Calculated properties

P4_12_12 TeO2(100) on an I4_1/a ZrGeO4(001) substrate / r2SCAN+rVV10 with HSE06 band edges / band offset VBM(TeO2) − VBM(ZrGeO4) 1.83 eV / band offset CBM(TeO2) − CBM(ZrGeO4) 0.131 eV
I4/mmm Pr2O2Te(101) on a F-43m GaAs(111)B substrate, lattice match 2 / r2SCAN+rVV10 with HSE06 band edges (remark: 4f levels left out) / band offset VBM(Pr2O2Te) − VBM(GaAs) -1.34 eV / band offset CBM(Pr2O2Te) − CBM(GaAs) -0.396 eV